Computed values

We ran r²SCAN on Ba2Cu2Cd2Te5 [P1] (P1 order with 56% unlike pairs) (remark: doubtful: it includes the strain energy of another functional's geometry) and found that its energy relative to the C2/m ordering is 29.00 meV atom⁻¹.